Simulation summary

Au4Lu3Pr2 (P63/mcm) / r2SCAN meta-GGA / unit-cell volume (18 atoms) 462.8 Å³
LaGeSi (P63/mmc) / r2SCAN meta-GGA / unit-cell volume (6 atoms) 138.4 Å³
ilmenite-type SnCaO3 / DFT (PBEsol) / unit-cell volume (hexagonal axes) 399.6 Å³ / number of formula units Z 6
Sc3SnN (Pm-3m) / r2SCAN meta-GGA / unit-cell volume (Z = 1) 87.80 Å³ / volume per atom 17.56 Å³
Zn3Au4Mn2 (C2/m) / PET-OMat-S (machine-learned potential) / unit-cell volume (Z = 2) 290.3 Å³
IrSn11Sr4O16 (P1) / r2SCAN meta-GGA / unit-cell volume 587.5 Å³ / number of formula units Z 1
Ti2NiMgO6 (R3) / r2SCAN+U / unit-cell volume (hexagonal axes) 305.7 Å³ / number of formula units Z 3
Zn2Nb3 (I4/mmm) / PET-MAD-S 1.6 (machine-learned potential) / unit-cell volume 168.2 Å³ / number of atoms in the cell 10